Computed values

[r2SCAN+U+rVV10] KPbVCl₆ (P312, no. 149): electron density of states mass = 6.5 m_e, effective density of conduction states at 300 K = 4.2e+20 per cm³, distance to the next conduction band of its spin = 1.39 eV, distance to the conduction bottom of the other spin = 1.28 eV, hole mass = 2.4 m_e, hole density of states mass = 2.4 m_e
[r2SCAN+rVV10] Cmc2₁ ZrGeTe₄(010)/P4̄3m copper niobium selenide (110): work of separation = 0.37 J/m², shortest distance across = 2.61 Å, interface dipole = -0.18 eV
[r2SCAN+rVV10] BaAu₄As₂ (C2/m, no. 12): absorption of a small sphere in water (400 to 700 nm) = 16 μm²/μm³, absorption of a small sphere in water (700 to 1350 nm) = 5.5 μm²/μm³
[r2SCAN+rVV10] KGa₃Br₈ (C2/m, no. 12): electron effective mass = 1.40 m_e